According to HSE06+D3, ZnMg2SeS2 (Cmc2_1) has a unit cell volume of 527.8 Å³ and a number of atoms in the cell of 24.

At the r2SCAN level, CdCsAs3O6 (R3) shows a volume of the conventional unit cell (hexagonal axes) of 663.6 Å³ and a number of atoms in the cell of 33.

According to LDA, AuHfSiAs (P4/nmm) has a unit cell volume of 136.1 Å³ and a number of atoms in the cell of 8.

According to r2SCAN, Nb4Sn3 (I4/mmm) has a unit cell volume (14 atoms) of 274.7 Å³.